{"compound": "double perovskite Ba2MgUO6", "method": "PET-OMat-S+D3(BJ) (machine-learned potential)", "volume of the conventional unit cell (Z = 4) [Å³]": 594.1}
{"compound": "barium gold fluoride BaAuF7", "space_group": "P-1", "method": "DFT-r2SCAN", "volume of the conventional unit cell [Å³]": 263.3, "number of formula units Z": 2}
{"compound": "calcium copper ruthenium germanide CaCuRuGe2", "space_group": "I-4m2", "method": "GAM", "volume of the conventional unit cell [Å³]": 182.1, "number of atoms in the cell": 10, "volume per atom [Å³]": 18.21}
{"compound": "Be2SiC2", "space_group": "P-4m2", "method": "DFT-r2SCAN", "volume of the conventional unit cell [Å³]": 40.55, "number of formula units Z": 1}
{"compound": "InAl4P4Sb", "space_group": "R3m", "method": "DFT-r2SCAN", "volume of the conventional unit cell (hexagonal axes) [Å³]": 693.5, "number of atoms in the cell": 30, "volume per atom [Å³]": 23.12}
{"compound": "rhombohedral antimony tritelluride", "space_group": "R-3m", "method": "HSE06+D3(BJ)", "volume of the conventional unit cell (hexagonal axes) [Å³]": 456.3, "number of atoms in the cell": 15, "volume per atom [Å³]": 30.42}
{"compound": "barium niobium titanium oxide Ba3Nb2TiO9", "space_group": "P-3m1", "method": "SG4", "volume of the conventional unit cell [Å³]": 197.5, "number of atoms in the cell": 15, "volume per atom [Å³]": 13.17}
{"compound": "CrIr5", "space_group": "Cmmm", "method": "HSEsol", "volume of the conventional unit cell [Å³]": 163.0, "number of formula units Z": 2}